Simulation summary

1. orthorhombic GaO(OH) [Pmn21]: HSE06 electron density-of-states effective mass (HSE06) 0.40 m0, electron Fermi-surface complexity factor calculated with the HSE06 hybrid functional 1, minimum eigenvalue of the electron effective mass tensor at the HSE06 level 0.33 m0, HSE06 electron effective mass along the heaviest direction 0.51 m0, assured Nv*K* for electrons (HSE06) 1, assured electron density-of-states effective mass (HSE06) 0.40 m0